Calculated properties

compound & symmetry & functional & proportion of the positive thermal expansion contribution cancelled by negative-Grüneisen phonons at 300 K in HSE06 [%] & linear thermal expansion coefficient along the a axis at 300 K (HSE06) [ppm/°C] & thermal expansion coefficient along the b axis at 300 K (HSE06) [ppm/°C] & axial TEC (1/c)(dc/dT) at 300 K from HSE06 [ppm/°C] & minimum linear thermal expansion coefficient over all directions at 300 K (HSE06) [ppm/°C] & max. CLTE in any direction (300 K, HSE06) [ppm/°C] & measured \\
\hline
scheelite-type SrMoO4 & #88 & first-order quasi-harmonic phonons in HSE06 (with r²SCAN's k-mesh correction) & 0.00 & 10.7 & 10.7 & 21.1 & 10.7 & 21.1 & linear thermal expansion coefficient 6.9 10⁻⁶/K (scheelite, in the basal plane, 303 K, X-ray powder diffraction), linear thermal expansion coefficient 17.03 10⁻⁶/K (scheelite, along c, 303 K, X-ray powder diffraction) \\